1. CsMgNpTe3 [Cmcm]: r2SCAN+rVV10 atomisation energy per atom 3.82 eV/atom, crystallographic density Dx 5.58 g/cm3, E_form (SOC) -1.245 eV/atom
2. Li4Ce3PaSe8 [R-3m]: r2SCAN atomisation energy per atom 4.61 eV/atom, crystallographic density Dx 5.42 g/cm3, E_form (SOC) -1.804 eV/atom
3. ordered Rb0.5Li0.5NpTe2 [Cmcm]: r2SCAN+rVV10 atomisation energy per atom 4.14 eV/atom, crystallographic density Dx 6.46 g/cm3, E_form (SOC) -1.251 eV/atom
4. KPd2F5 [Pnma]: r2SCAN atomisation energy per atom 3.53 eV/atom, crystallographic density Dx 4.74 g/cm3
5. Na2UNp2Se6 [C2/m]: r2SCAN+rVV10 atomisation energy per atom 4.78 eV/atom, crystallographic density Dx 6.54 g/cm3, E_form (SOC) -1.631 eV/atom
6. Rb3NaU3Te8 [R-3m]: r2SCAN+rVV10 atomisation energy per atom 3.91 eV/atom, crystallographic density Dx 5.66 g/cm3, E_form (SOC) -1.128 eV/atom
7. K2SeCl4 [I4/mmm]: AFQMC atomisation energy per atom 2.810 eV/atom